At the r2SCAN level, Zr3Ge2 (P4/mbm) shows a shear modulus G of 85 GPa and an E of 210 GPa.
At the r²SCAN+rVV10 level, BaAg2SnSeS3 (P1) shows a shear modulus G of 16.7 GPa, an E of 44.2 GPa, a Poisson ratio of 0.32, a calculated density of 5.27 g/cc, a B of 38.0 GPa and an A_U of 0.53.